Task: estimate the optB88-vdW result for Cr3Si-type SnMo₃.
Answer: electronic DOS in a window of about ±0.4 eV centered on the Fermi energy 0.584 states/eV per atom

Task: estimate the r2SCAN+rVV10 result for SnSbSe₂ (space group P2₁/m).
Answer: computed bandgap energy 0.00 eV